DFT results

1. TaPtS2Se2 (space group Cm), sheet, 4 layers: rev-vdW-DF2 (remark: doubtful) work function 4.9 eV
2. Zr3Co2PtAl3(10-10) (space group No. 189), d_slab = 12.0 Å: HSE03 work function 3.8 eV
3. Mn4GaAlC2(10-11) (space group No. 187), Mn-terminated, with C beneath: r²SCAN work function 4.2 eV
4. CoNi2Au3Sn6(100) (space group No. 12), d_slab = 19.0 Å: r²SCAN work function 4.6 eV
5. Zr3Au2Al (space group Fd-3m), (100) surface, ending in half a plane of Zr over 4 Zr: r²SCAN work function 3.6 eV
6. Er3CoSi3 (space group C2/m), (001) surface, ending in ErSi over ErSi: r²SCAN work function 3.1 eV
7. Th6Mg23(111) (space group No. 225), terminated by 3 Mg, with 3 Th beneath: r²SCAN work function 3.6 eV
8. Sc3AuO(001) (space group No. 74): r²SCAN work function 2.9 eV
9. DyAgPb (space group P63mc), (0001) surface, ending in Ag over Pb: r²SCAN work function 4.7 eV
10. Fe5Ga2Si(100) (space group No. 139): r²SCAN work function 4.6 eV
11. Tb2MgGe2 (space group P4/mbm), (110) surface, ending in Tb over Ge: r²SCAN work function 2.7 eV
12. MgMnRhPt, slab model of the (110) surface, ~9 Å thick, outermost Mg replaced by Cd: WC work function 4.4 eV
13. NiCu4Al5 (space group C2/m), (11-2) surface, no spin: r²SCAN work function 4.3 eV
14. L12 HoAl3(110), terminated by a half layer of Al, with HoAl beneath: r²SCAN work function 3.9 eV
15. La5CuBi3(11-20) (space group No. 193): GGA-PBEsol work function 3.4 eV
16. YPtSn(11-21) (space group No. 189), PtSn-terminated, with Y beneath: r²SCAN work function 4.2 eV
17. β'-Mo9O26(001), O-terminated, with MoO and O beneath: r²SCAN work function 5.2 eV
18. Sc3ReC4 (space group Immm), (112) surface: r²SCAN work function 3.6 eV
19. MnTe2 (space group Pnnm), (120) surface: r²SCAN work function 5.2 eV
20. TaWMoSe6 (space group No. 8), ultrathin sheet, 1 ML: r²SCAN work function 5.4 eV
21. Nb, (001) film, about 14 Å thick, with Ta for the outermost Nb: rMS-RPBEl work function 4.7 eV
22. LaZnGa(0001) (space group No. 194), terminated by a half layer of La, with ZnGa beneath: r²SCAN work function 1.9 eV
23. full-Heusler Co2HfGa(111), Hf-terminated, with Co beneath: r²SCAN work function 3.0 eV
24. alpha-molybdenum monoboride(001): r²SCAN work function 4.6 eV